Simulation summary

## VSi (P2$_{1}$3)
PBEsol+DMFT results
coefficient of the T-linear term in the electronic heat capacity: 2.776 mJ/(mol K²)

## LaCoSi (P4/nmm)
PBEsol+DMFT results
coefficient of the T-linear term in the electronic heat capacity: 9.171 mJ/(mol K²)

## Ta$_{5}$Mn$_{4}$Ni (P4/mmm), (001) plane strained biaxially by +2%
PBEsol+DMFT results
coefficient of the T-linear term in the electronic heat capacity: 17.92 mJ/(mol K²)

## Zr2TiAg (P42/mmc)
PBEsol+DMFT results
coefficient of the T-linear term in the electronic heat capacity: 17.232 mJ/(mol K²)

## Hf2NbSi (P4/mmm)
PBEsol+DMFT results
coefficient of the T-linear term in the electronic heat capacity: 8.284 mJ/(mol K²)

## Nb$_{3}$Pd (Cmmm), (010) facet, 4.4 Å slab
PBEsol+DMFT results
coefficient of the T-linear term in the electronic heat capacity: 14.088 mJ/(mol K²)

## HfRuGe (P-6m2)
PBEsol+DMFT results
coefficient of the T-linear term in the electronic heat capacity: 5.025 mJ/(mol K²)

## Mn (Im-3m)
PBEsol+DMFT results
coefficient of the T-linear term in the electronic heat capacity: 12.17 mJ/(mol K²)
measured: Mn (phase not stated): Sommerfeld coefficient = 13.8 mJ/(mol K²) (2 to 4 K)

## Fe$_{2}$AuC (C2/m)
PBEsol+DMFT results
coefficient of the T-linear term in the electronic heat capacity: 85.28 mJ/(mol K²)

## SrMnIrP$_{2}$ (I-4m2)
PBEsol+DMFT results
coefficient of the T-linear term in the electronic heat capacity: 9.315 mJ/(mol K²)

## ZrTiNbAu (Cmm2)
PBEsol+DMFT results
coefficient of the T-linear term in the electronic heat capacity: 11.652 mJ/(mol K²)

## hexagonal Co₃HoB₂ (P6/mmm, hexagonal), uniaxially strained by +3% along [112̄0], zero transverse strain
PBEsol+DMFT results
coefficient of the T-linear term in the electronic heat capacity: 9.462 mJ/(mol K²)

## Ti$_{6}$CSb$_{2}$ (Fm-3m)
PBEsol+DMFT results
coefficient of the T-linear term in the electronic heat capacity: 34.560 mJ/(mol K²)

## Nb$_{2}$CSe$_{2}$ (C2/m)
PBEsol+DMFT results
coefficient of the T-linear term in the electronic heat capacity: 2.850 mJ/(mol K²)

## NbCoP (Pnma)
PBEsol+DMFT results
coefficient of the T-linear term in the electronic heat capacity: 6.819 mJ/(mol K²)

## Ti$_{5}$CN$_{4}$ (P-6m2)
PBEsol+DMFT results
coefficient of the T-linear term in the electronic heat capacity: 27.42 mJ/(mol K²)

## hcp Co (P6$_{3}$/mmc)
PBEsol+DMFT results
coefficient of the T-linear term in the electronic heat capacity: 12.64 mJ/(mol K²)
measured: Sommerfeld coefficient = 4.73 mJ/(mol K²) (low-temperature specific heat)

## VWB$_{2}$ (Imm2)
PBEsol+DMFT results
coefficient of the T-linear term in the electronic heat capacity: 5.436 mJ/(mol K²)

## CaNi$_{2}$Al (R-3m)
PBEsol+DMFT results
coefficient of the T-linear term in the electronic heat capacity: 6.948 mJ/(mol K²)

## VMnCoPd (Pmmm), fixed VMnCoNi cell
PBEsol+DMFT results
coefficient of the T-linear term in the electronic heat capacity: 26.184 mJ/(mol K²)

## Hf$_{2}$Ta$_{3}$VC$_{6}$ (P3m1)
PBEsol+DMFT results
coefficient of the T-linear term in the electronic heat capacity: 8.33 mJ/(mol K²)

## RuPdP (F-43m)
PBEsol+DMFT results
coefficient of the T-linear term in the electronic heat capacity: 3.222 mJ/(mol K²)

## TiMnPdCd (Pmmm)
PBEsol+DMFT results
coefficient of the T-linear term in the electronic heat capacity: 44.72 mJ/(mol K²)

## VCo8 (I4/mmm)
PBEsol+DMFT results
coefficient of the T-linear term in the electronic heat capacity: 78.894 mJ/(mol K²)

## RuZr2N (Immm)
PBEsol+DMFT results
coefficient of the T-linear term in the electronic heat capacity: 10.276 mJ/(mol K²)

## Pd$_{5}$Cu$_{4}$ (I4/mmm)
PBEsol+DMFT results
coefficient of the T-linear term in the electronic heat capacity: 10.287 mJ/(mol K²)

## SrRu$_{2}$O$_{6}$ (P-31m)
PBEsol+DMFT results
coefficient of the T-linear term in the electronic heat capacity: 9.603 mJ/(mol K²)

## Cd$_{2}$RhAl$_{3}$ (R-3m), under an applied pressure of 10 GPa
PBEsol+DMFT results
coefficient of the T-linear term in the electronic heat capacity: 4.686 mJ/(mol K²)

## YPd$_{2}$Al (P6$_{3}$/mmc)
PBEsol+DMFT results
coefficient of the T-linear term in the electronic heat capacity: 4.896 mJ/(mol K²)

## MoAlO$_{2}$ (R-3m), under an applied pressure of 4 GPa
PBEsol+DMFT results
coefficient of the T-linear term in the electronic heat capacity: 3.116 mJ/(mol K²)

## RhAg$_{7}$ (Fm-3m)
PBEsol+DMFT results
coefficient of the T-linear term in the electronic heat capacity: 9.128 mJ/(mol K²)

## YFe$_{2}$Ge$_{2}$ (I4/mmm)
PBEsol+DMFT results
coefficient of the T-linear term in the electronic heat capacity: 20.460 mJ/(mol K²)
measured: Sommerfeld coefficient = 100 mJ/(mol K²) (ThCr2Si2 type, heat capacity)